First-principles data

Formula	Space group	Method	Wavelength (dip in reflectance) [nm]	Reflectance (dip in reflectance) [%]
monoclinic YAu3Ga3	P21/m, #11	r²SCAN	480	56
Y2RhTe	R3m	r2SCAN+rVV10	570	36
tetragonal HfTaRu2	P4/mmm, #123	r²SCAN	690	42
hexagonal HfFeC	P-62m, #189	r²SCAN	490	43
monoclinic NiAuZn	Cm, #8	r²SCAN	480	53
hexagonal CaRh2Zn3	P6/mmm, #191	r²SCAN	450	44
monoclinic AgBiO(AsO4)	C2/c, #15	r²SCAN	580	10
ScAgGa	P63/mmc	r²SCAN	470	40
orthorhombic Y2RuRhZn	Imm2, #44	r²SCAN	520	45
cubic Ca2Rh	Fm-3m, #225	r²SCAN	460	37
tetragonal Y4GeS3	I4/mmm, #139	r²SCAN	670	23
Y4CoAu3	P4/mmm	r²SCAN	480	34
Mg2Zn2In	Cmmm	r²SCAN	660	77
tetragonal ordered Sr2Mg0.5Zn0.5	P4/mmm, #123	r²SCAN	400	39
YNi2Ga3	P6/mmm	r²SCAN	400	39
hexagonal Ca2Mg6In3	P-62m, #189	r²SCAN	440	62
rhombohedral Th4P3S	R-3m, #166	r²SCAN	500	16
orthorhombic Ta2Al5Ge5	Cmcm, #63	r²SCAN	660	53
Hf2TaZn	P4/mmm	r²SCAN	700	49
Na2Sr2Tl	I4/mmm	r²SCAN	410	42
Hf2IrB2	P4/mbm	r²SCAN	400	41
tetragonal YSc2InO	P4/mmm, #123	r²SCAN	580	51
orthorhombic Hf2AlSi3	Amm2, #38	r²SCAN	610	48
hexagonal V2SiC	P63/mmc, #194	r²SCAN	410	41